compound; method; unit-cell volume (8 atoms) [Å³]
zinc-blende BeO; LDA; 54.13